Simulation summary

GGA-PBEsol run on LiHg2TlTe4 in I-42m finished: density ρ = 6.870 g/cc, average nearest-neighbor distance = 2.762 Å, unit-cell edge length a = 6.469 Å, unit-cell edge length c = 12.97 Å, average nearest-neighbor distance at the 4-coordinate Te site = 2.805 Å
r2SCAN+rVV10 run on AlMg2CuSe4 in I-4, no. 82 finished: density ρ = 4.01 g/cc, decomposition energy (negative if stable) = 23 meV per atom, cohesive energy of the solid = 3.87 eV atom⁻¹
r2SCAN meta-GGA run on Zn2CdK2GeTe6 in C2/c, no. 15 finished: density ρ = 4.61 g/cc, decomposition energy (negative if stable) = 25 meV per atom, cohesive energy of the solid = 2.59 eV atom⁻¹
r2SCAN meta-GGA run on calcium dioxide in I4/mmm, no. 139 finished: density ρ = 3.33 g/cc, decomposition energy (negative if stable) = 80 meV per atom, cohesive energy of the solid = 4.67 eV atom⁻¹ [expt.: density 3.23 g/cm³]
vdW-DF3-opt2 run on Cd2AuK in R3m, no. 160 finished: density ρ = 6.47 g/cc, decomposition energy (negative if stable) = 54 meV per atom, DOS(EF) = 0.39 per eV per atom
r2SCAN+U run on Cr6NiMgLi6O14 in R-3, no. 148 finished: density ρ = 4.46 g/cc, decomposition energy (negative if stable) = 13 meV per atom
r2SCAN meta-GGA run on a-NiIrTa (atomic ratio Ni:Ir:Ta = 52:39:9) (remark: a learned potential made the glass; some cells are partly ordered) finished: density ρ = 15.7 g/cc
r2SCAN+rVV10 run on rock-salt tin antimonide finished: density ρ = 7.02 g/cc, decomposition energy (negative if stable) = 6 meV per atom, cohesive energy of the solid = 3.14 eV atom⁻¹, DOS(EF) = 0.37 per eV per atom [expt.: density 6.94 g/cm³ (B1)]